Calculated properties

## TlSbF6 [R-3]
PBE0 results
magnetic moment: 0.00 μB/formula unit

## Ac3BiTe3 [R3c]
r²SCAN+rVV10 results
total magnetization: 0.00 μB per formula unit

## Cs2NaCrF6 [R-3m]
r2SCAN meta-GGA results
net moment per formula unit: 3.0 μB

## Ag3F8 [P2_1/c]
r2SCAN meta-GGA results
net magnetic moment: 0.00 μB/formula unit

## Pd7Pt [Fm-3m]
r2SCAN meta-GGA results
net moment m per formula unit: 2.98 μ_B

## TlVI3 [P63/mmc]
DFT (PBE) results
magnetic moment per formula unit: 0.00 μB

## alpha-SnO [P4/nmm]
r²SCAN+rVV10 results
total magnetic moment: 0.00 μB per formula unit

## AmP [R-3m]
SCAN+rVV10 results
remark: not the ground state
magnetic moment: 0.00 μB per formula unit